| crystal | symmetry | system | theory | r²SCAN adhesion energy per unit area on silver (111) [J m-2] |
|---|---|---|---|---|
| Ca₂Sb₂O₇ | #74 | partner: Ag(111) | r2SCAN | 0.73 |